Q: What does DFT-PBEsol give for WS3 (Pm-3m)?
A: The cell volume V is 99.74 Å³ and the number of atoms in the cell is 4.

Q: What does SevenNet-l3i5 (machine-learned potential) give for Hg5Mg2S7 (R-3m)?
A: The cell volume V (hexagonal axes, Z = 3) is 869.8 Å³ and the volume per atom is 20.71 Å³.

Task: estimate the MS-B86bl result for Mg2AsN3 (Cmc2_1).
Answer: cell volume V 296.2 Å³ and number of formula units Z 4

Task: estimate the PET-OMat-S (machine-learned potential) result for VRh8 (I4/mmm).
Answer: cell volume V (18 atoms) 250.7 Å³ and volume per atom 13.93 Å³

Task: estimate the SevenNet-l3i5 (machine-learned potential) result for Pd4GeHf (P-6m2).
Answer: cell volume V 97.18 Å³, number of formula units Z 1 and volume per atom 16.20 Å³

Q: What does DFT (r2SCAN) give for Hf6Nb2Ni2Al9 (P-6m2)?
A: The cell volume V (19 atoms) is 317.7 Å³.

Q: What does MACE-MPA-0 (machine-learned potential) give for HfPdAgAl (P-42m)?
A: The cell volume V is 276.3 Å³ and the number of formula units Z is 4.

Q: What does rVV10 give for Pt3SeS5 (P3m1)?
A: The cell volume V (9 atoms) is 176.0 Å³.

Q: What does SevenNet-l3i5+D3(BJ) (machine-learned potential) give for Cd2Al2Se5 (P-3m1)?
A: The cell volume V (9 atoms) is 219.0 Å³ and the volume per atom is 24.34 Å³.

Q: What does r²SCANh give for Ag16BiAl7B8Se32 (P1)?
A: The cell volume V is 1411 Å³, the number of formula units Z is 1 and the volume per atom is 22.05 Å³.

Task: estimate the r²SCAN+rVV10 result for orthorhombic SiSe2 (Ibam).
Answer: cell volume V (Z = 4) 335.4 Å³ and volume per atom 27.95 Å³

Task: estimate the PET-OMat-S (machine-learned potential) result for AgMo (P4/nmm).
Answer: cell volume V (Z = 2) 68.63 Å³

Task: estimate the r²SCAN+D3(BJ) result for RhSn2 (I4/mcm).
Answer: cell volume V 232.6 Å³ and number of formula units Z 4

Q: What does DFT (r2SCAN) give for SnO2 (stannic oxide) (Pnma)?
A: The cell volume V (Z = 4) is 158.2 Å³.

Q: What does DFT (r2SCAN) give for InAuAgSn (P3m1)?
A: The cell volume V (Z = 1) is 90.71 Å³.

Task: estimate the EAM (force field) result for WTa2 (Fmmm).
Answer: cell volume V 205.9 Å³ and number of formula units Z 4